First-principles data

r2SCAN+rVV10 with HSE06 band edges run on R-3m PdCoO2(0001) on I41/a CaWO4(112), fit 3 (remark: this method failed a lab check: a barrier's change between two metals on one substrate) finished: electron barrier = 0.980 eV, hole barrier = 4.60 eV
r2SCAN with HSE06 band edges run on O-terminated diamond(110)–Rh interface (remark: this method failed its lab check) finished: electron barrier = 3.62 eV, hole barrier = 1.68 eV